Computed values

SrMg2Bi2 (space group P-3m1, no. 164) | HSE06+SOC | undoped conductivity over relaxation time (a, 300 K) 5.2e-05 ×10¹⁸ per Ω m s | undoped conductivity over relaxation time (a, 600 K) 0.020 ×10¹⁸ per Ω m s | undoped conductivity over relaxation time (a, 900 K) 0.25 ×10¹⁸ per Ω m s | undoped conductivity over relaxation time (c, 300 K) 5.7e-05 ×10¹⁸ per Ω m s | undoped conductivity over relaxation time (c, 600 K) 0.015 ×10¹⁸ per Ω m s | undoped conductivity over relaxation time (c, 900 K) 0.16 ×10¹⁸ per Ω m s
Sn3As2Te2S4 (space group R-3m, no. 166) | r2SCAN+SOC (remark: The undoped crystal's own electrons and holes change the coefficient by 10 μV/K or more up to 10¹⁸ per cm³ at 300 K, up to 10¹⁹ at 600 K and up to 10²⁰ at 900 K, and the second set's often at heavier doping and lower temperature too. Those values hang on the gap, and on giving electrons and holes the same relaxation time. r2SCAN usually makes a gap too narrow. HSE06 gives these bands a gap of 0.18 eV) | undoped conductivity over relaxation time (a, 300 K) 0.30 ×10¹⁸ per Ω m s | undoped conductivity over relaxation time (a, 600 K) 2.2 ×10¹⁸ per Ω m s | undoped conductivity over relaxation time (a, 900 K) 5.8 ×10¹⁸ per Ω m s